DFT results

| Compound | Space group | Theory | Result |
|---|---|---|---|
| tetragonal Sc₅Co₂Pt | I4/mcm, #140 | r2SCAN | unit cell volume (Z = 4) 596.2 Å³ |
| face-centered cubic Ir | - | r2SCAN | cell volume V 57.02 Å³; number of atoms in the cell 4; volume per atom 14.26 Å³ |
| monoclinic Zr₂MoCN | C2, #5 | PBEsol | cell volume 265.9 Å³; number of atoms in the cell 20 |
| tetragonal FePd₃Cu₃Al | P4̄m2, #115 | PBEsol | unit cell volume (Z = 1) 103.7 Å³ |
| trigonal WCoSi | P3₁12, #151 | MACE-MPA-0 (machine-learned potential) | unit cell volume (Z = 3) 113.8 Å³ |
| monoclinic CsTaSb₂O₈ | C2/m, #12 | LDA | volume of the conventional unit cell 429.2 Å³; number of atoms in the cell 24; volume per atom 17.89 Å³ |
| orthorhombic Zn₂Cd₂SSe₂Te | Amm2, #38 | PBEsol | volume of the unit cell (16 atoms) 411.4 Å³ |
| Hf2TaGe2 | P4/mbm | PBEsol | volume of the conventional unit cell (10 atoms) 176.1 Å³ |
| wurtzite AlAs | P6₃mc, #186 | SevenNet-l3i5+D3(BJ) (machine-learned potential) | volume of the conventional unit cell (4 atoms) 91.06 Å³; volume per atom 22.76 Å³ |
| rhombohedral Mg₂₆SnAs₁₈ | R3̄m, #166 | r2SCAN+rVV10 | unit-cell volume (hexagonal axes) 2876 Å³; number of atoms in the cell 135 |
| cubic K₂TiRuO₆ | Fm3̄m, #225 | OFR2 | unit cell volume (40 atoms) 464.5 Å³; volume per atom 11.61 Å³ |
| MgMoCl6 | R-3 | PBEsol | conventional cell volume (hexagonal axes, Z = 3) 531.8 Å³ |
| hexagonal RhGaAl₂ | P6₃/mmc, #194 | r2SCAN | volume of the unit cell (8 atoms) 122.1 Å³ |
| MnP-type NiGe | - | rev-vdW-DF2 | conventional cell volume 111.3 Å³; number of atoms in the cell 8 |
| Li4CuAgSb2 | P2/m | r2SCAN+rVV10 | unit cell volume 299.2 Å³; number of atoms in the cell 16 |
| monoclinic ordered Sn₀.₂₅Ge₀.₃₇₅Si₀.₃₇₅ | Cm, #8 | GFN1-xTB (tight binding) | volume of the conventional unit cell 400.8 Å³; number of atoms in the cell 16; volume per atom 25.05 Å³ |
| monoclinic Ni₃Ru₅Ge₂Si₂ | Pm, #6 | r2SCAN | unit cell volume (12 atoms) 150.9 Å³ |
| tetragonal LiPbSb | P4/nmm, #129 | r2SCAN | unit cell volume (Z = 2) 155.5 Å³ |
| orthorhombic GaNbO₄ | Cmcm, #63 | r2SCAN+D3(BJ) | cell volume 296.6 Å³; number of formula units Z 4 |
| monoclinic SrIn₄Bi₂ | C2/m, #12 | PET-OMAD-S (machine-learned potential) | unit cell volume 399.1 Å³; number of formula units Z 2; volume per atom 28.51 Å³ |
| CsAgFCl | P4/mmm | PET-MAD-S 1.6 (machine-learned potential) | volume of the unit cell (4 atoms) 118.9 Å³ |
| tetragonal SnCSi₁₄ | P4̄2m, #111 | GFN1-xTB (tight binding) | unit cell volume 332.4 Å³; number of formula units Z 1; volume per atom 20.78 Å³ |
| monoclinic C₂H₅Cl₅GaP₅ | P2₁/c, #14 | r2SCAN+rVV10 | cell volume (Z = 4) 1357 Å³; volume per atom 18.85 Å³ |
| tetragonal Cr₂Pt₉Au | P4/mmm, #123 | r2SCAN | volume of the unit cell 182.0 Å³; number of atoms in the cell 12; volume per atom 15.17 Å³ |